## BaSe2Sr5Te4 (C2/m)
GGA-PBEsol results
mean atomic volume: 35 Å³ per atom

## Pnma SrHfO3(010) on Cmc21 SrBi2Ta2O9(100)
r2SCAN+rVV10 with HSE06 band edges results
VBM of SrHfO3 relative to SrBi2Ta2O9: 0.376 eV
CBM of SrHfO3 relative to SrBi2Ta2O9: 2.38 eV